compound; symmetry; method; remark; result
hafnium platinum silicide (HfPtSi); P-62m, hexagonal; PET-OMAD-S (machine-learned potential); -; conventional cell volume (Z = 3) 142.9 Å³
V-Fe-Pt compound V2Fe5Pt; C222, orthorhombic; GGA-PBEsol; doubtful; "volume of the unit cell 188.8 Å³; number of formula units Z 2; volume per atom 11.80 Å³"
NiB2O4; C2/c, monoclinic; r2SCAN+U; -; "cell volume V (Z = 4) 214.8 Å³; volume per atom 7.670 Å³"
HgAl2Se2Te2; C2, monoclinic; HSE; -; cell volume (Z = 2) 414.0 Å³